Task: estimate the WC result for the YGa₃(111) surface in Pm3̄m (7.3 Å film).
Answer: theoretical E_gap 0.00 eV

Task: estimate the DFT (r2SCAN) result for Rb₂Au₆Se₃S in Cm (remark: without LO-TO splitting).
Answer: ω_max(Γ) 329 cm^-1

Task: estimate the DFT (r2SCAN) result for Sr₂AuGa₇ in P4mm.
Answer: formation energy -0.54 eV atom⁻¹

Q: What does r2SCAN with HSE06 band edges give for V_{F} in Ba₃Al₂F₁₂ in Pnnm (site 4g at 0.04 0.86 0, in the growth that favours it most)?
A: The E_f(q = +1, EF = E_VBM) is -5.80 eV, the E_f(q = 0, EF = E_VBM) is 1.33 eV and the E_f(q = -1, EF = E_VBM) is 9.81 eV.

Task: estimate the r2SCAN with HSE06 band edges result for interstitial H in Ag2ZnIn2S5 in Cm.
Answer: (0/+1) level relative to the valence band maximum 1.22 eV and (0/+1) level's depth below the conduction band minimum 0.02 eV

Task: estimate the DFT (r2SCAN) result for Ta₃VB₈ in P6/mmm (remark: the magnetic order is undecided).
Answer: largest atomic magnetic moment 0.26 Bohr magnetons, Js 0.00 T, abs(P(EF)) 0.00 % and energy of the lowest non-ferromagnetic order relative to the ferromagnetic state -1 meV per magnetic atom

Task: estimate the DFT (r2SCAN) result for Mn2CuGe2 in Pmma.
Answer: elastic constant C11 200 GPa, elastic constant C12 54.0 GPa, elastic constant C13 25.5 GPa, elastic constant C22 201 GPa, elastic constant C23 54.8 GPa and elastic constant C33 201 GPa

Task: estimate the DFT (r2SCAN) result for Hf₄SnSb₇ in Pm.
Answer: n(Hf 5d) per atom summed over filled states 3.2, normalized first moment of the occupied Hf 5d projected density of states about EF -2.57 eV, n(Sn 5s) per atom summed over filled states 1.4, normalized first moment of the occupied Sn 5s projected density of states about EF -7.54 eV, n(Sn 5p) per atom summed over filled states 2.7 and normalized first moment of the occupied Sn 5p projected density of states about EF -3.58 eV

Q: What does r2SCAN+rVV10 give for face-centered cubic Pt(110) deposited on orthorhombic LaRhO₃(001), coincidence cell 3?
A: The shortest interfacial contact distance is 1.96 Å and the interface dipole Δ is 0.800 eV.

Task: estimate the DFT (r2SCAN) result for the monoclinic ZnSiO₃ pyroxene(110) surface (outermost layer O, subsurface Zn).
Answer: height of occupied surface states above the valence-band maximum (VBM) 0.72 eV and isotropic surface stress f (tensile positive) 1.8 N/m

Q: What does DFT (r2SCAN) give for Sc₂Ir₃Ga in P3̄m1?
A: The CIE 1976 lightness is 77, the CIE 1976 a* coordinate is 0.00, the b* (CIELAB color) is 12 and the C* is 12.

Task: estimate the DFT (r2SCAN) result for Zr₂Ga₃ in Fdd2.
Answer: rms displacement u_rms of Zr along [100] at T = 298 K 0.067 Å, RMS atomic displacement (Zr, b axis, 298 K) 0.067 Å, rms displacement of Zr along c at 298 K 0.068 Å, rms displacement u_rms of Ga along [100] at T = 298 K 0.078 Å, RMS atomic displacement (Ga, b axis, 298 K) 0.078 Å and rms displacement of Ga along c at 298 K 0.082 Å

Task: estimate the DFT (r2SCAN) result for Zr₂Co₂In in P4/mbm.
Answer: magnetization M 0.00 μB per atom

Q: What does r2SCAN + spin-orbit coupling give for p-type conduction in AgAlSeS in Cc?
A: The Seebeck coefficient at 900 K and a carrier concentration of 1e+18 cm⁻³ is 798 uV/K, the Seebeck coefficient at 900 K and a carrier concentration of 1e+19 cm⁻³ is 600 uV/K, the Seebeck coefficient at 900 K and a carrier concentration of 1e+20 cm⁻³ is 401 uV/K and the Seebeck coefficient at 900 K and a carrier concentration of 1e+21 cm⁻³ is 204 uV/K.

Q: What does PET-OMat-S (machine-learned potential) give for ZrHf₂Mo in P4/mmm?
A: The lowest Γ-point phonon frequency excluding acoustic modes (imaginary reported as negative) is 66.77 cm^-1.

Task: estimate the HSE06 with spin-orbit coupling result for RuTeSe in Pmn2₁.
Answer: HSE06 band-gap energy (SOC included) 1.25 eV, spin splitting at the top of the valence band with the HSE06 hybrid functional 21 meV, CB-edge spin splitting Δc from HSE06 29 meV, valley splitting Δv of the valence band edge at the HSE06 level 0.000 meV and HSE06 lowest direct band gap minus fundamental band gap, both including spin–orbit coupling 0.31 eV

Task: estimate the DFT (r2SCAN) result for MnRuIrSn in F4̄3m.
Answer: magnetization M 0.00 μB per atom

Q: What does DFT (r2SCAN) give for LaSc₃(BO₃)₄ in C2/c?
A: The K0 is 154 GPa.

Q: What does r2SCAN + spin-orbit coupling give for conduction electrons in Cd₂Ru(CN)₆ in P3̄1m?
A: The Seebeck coefficient at 900 K and a carrier concentration of 1e+18 cm⁻³ is -658 uV/K, the Seebeck coefficient at 900 K and a carrier concentration of 1e+19 cm⁻³ is -461 uV/K, the Seebeck coefficient at 900 K and a carrier concentration of 1e+20 cm⁻³ is -274 uV/K and the Seebeck coefficient at 900 K and a carrier concentration of 1e+21 cm⁻³ is -138 uV/K.

Q: What does Boltzmann equation in r2SCAN+rVV10 give for NbWReS₆ in P1 (temperature: 300) (remark: relaxed again to a volume 8% larger than its try's)?
A: The average κL at 300 K (BTE, r2SCAN) is 54.24 W/mK, the mean phonon Γ/ω (r2SCAN+vdW, 300 K) is 0.2 % and the relative coherence contribution to the lattice thermal conductivity at 300 K (BTE, r2SCAN) is 0.14 %.

Q: What does GW (G₀W₀@r2SCAN) give for SrGa₂S₄ in Cccm?
A: The theoretical direct band gap is 4.67 eV, the quasiparticle renormalization factor Z at the VBM is 0.78, the quasiparticle renormalization factor Z at the CBM is 0.81, the theoretical fundamental gap including spin–orbit effects is 4.59 eV and the theoretical Eg^dir (with SOC) is 4.67 eV.
Experiment gives SrGa2S4 (orthorhombic, Fddd) a band gap of 4.4 eV.

Q: What does r2SCAN + spin-orbit coupling give for CaHfNi₁₀ in Pmmm?
A: The spin-only saturation magnetization μ₀M_s is 0.28 T.

Q: What does DFT (r2SCAN) give for YCoAl₅ in P4/mmm?
A: The average net Bader charge per Y atom is 1.29 e, the average net Bader charge per Co atom is -3.97 e and the average net Bader charge per Al atom is 0.54 e.

Q: What does hybrid DFT (HSE06) give for CrSiO₃ in C2/c?
A: The theoretical direct band gap is 2.68 eV.

Task: estimate the DFT (r2SCAN) result for TaMn₂B in Cmcm.
Answer: volumetric mass density 11.53 g cm⁻³, mean nearest-neighbour (NN) spacing 2.177 Å, lattice parameter a 2.955 Å, unit cell dimension b 8.827 Å, cell length c 6.661 Å and mean first-shell distance at the Mn site 2.135 Å

Q: What does DFT (r2SCAN) give for LaAgAl5 in P4/mmm?
A: The n(Al 3p) per atom summed over filled states is 2.0 and the normalized first moment of the occupied Al 3p projected density of states about EF is -3.37 eV.

Q: What does HSE06 with r2SCAN's spin-orbit shift give for the 2D heterostructure In2Se3-tet/HfNCl?
A: The theoretical energy gap of HfNCl is 3.37 eV and the theoretical energy gap of In₂Se₃-tet is 1.50 eV.

Task: estimate the hybrid DFT (HSE06) result for V_{Mg} in B1 MgO.
Answer: (+1/+2) level relative to the valence band maximum 0.03 eV, (+1/+2) level's depth below the conduction band minimum 6.51 eV, (0/+1) level relative to the valence band maximum 0.34 eV, (0/+1) level's depth below the conduction band minimum 6.20 eV, (-1/0) level relative to the valence band maximum 0.75 eV and (-1/0) level's depth below the conduction band minimum 5.79 eV

Q: What does r2SCAN+rVV10 give for SrCaCdBr6 in P-31c?
A: The EFG tensor eigenvalue Vzz for Sr is 0.20 ×10²¹ V/m², the EFG asymmetry parameter η at the Sr site is 0.00, the Sr quadrupolar coupling constant CQ (absolute value) is 1.51 MHz, the highest Sr NQR frequency is 0.251 MHz, the EFG tensor eigenvalue Vzz for Ca is 0.27 ×10²¹ V/m² and the EFG asymmetry parameter η at the Ca site is 0.00.

Task: estimate the DFT (r2SCAN) result for Zr5Ru4Cu in P4/mmm.
Answer: electronic DOS at the Fermi energy 0.41 per eV per atom

Q: What does r2SCAN+rVV10 give for Fm-3m TiC(100) on Fm-3m CaF2(110) (remark: this method failed a lab check: work of separation)?
A: The ideal work of separation (W_sep) is 0.62 J/m^2.

Task: estimate the hybrid DFT (HSE06) result for neutral S_{Ag} in NaAgGa₂S₄ in I4̄ (32-atom cell) (remark: doubtful).
Answer: theoretical largest energy gap near the Fermi level 1.566 eV